With PBEsol+DMFT, we obtain for the (110) face of Pt₄Ni₅ (C2/m) (t_film = 6.7 Å) a largest long-lived d-shell local moment in the paramagnetic state of 0.792 μB and a max. instantaneous d moment of 1.076 μB.
Calculations on a 2D sheet of HfSSe (C2/c) (1 ML) with HSE06+D3 yield a surface ionization energy of 6.47 eV.